First-principles data

Crystal, Symmetry, measured, Method, Remark, Result
"interface of NaSb0.75Ta0.25O3 with AgNbO3, pseudomorphic on NaSb0.75Ta0.25O3(001)", -, -, a dielectric-dependent hybrid + SOC, this method failed a lab check: barrier for electrons, conduction band discontinuity ΔE_c (positive if higher in AgNbO3) -0.891 eV
CaMoO3, "Pnma, #62", formation enthalpy -296 kcal/mol (298 K), r2SCAN, -, enthalpy of formation -2.61 eV per atom